DFT results

r²SCAN predicts that IrSb2 [P21/c] (remark: without LO-TO splitting) has a top zone-centre optical mode of 233 cm⁻¹.

r²SCAN predicts that InAu2Sb [Pm] (+1.5% uniaxial strain along [010]) (remark: without LO-TO splitting) has a top zone-centre optical mode of 141 cm⁻¹.

r²SCAN gives HfAgSi$_2$O$_7$ [C2, #5] (remark: without LO-TO splitting) a top zone-centre optical mode of 1080 cm⁻¹.

PET-OMat-S (machine-learned potential) predicts that NiCu$_2$W [Pmmm, #47] (remark: without LO-TO splitting) has a top zone-centre optical mode of 239 cm⁻¹.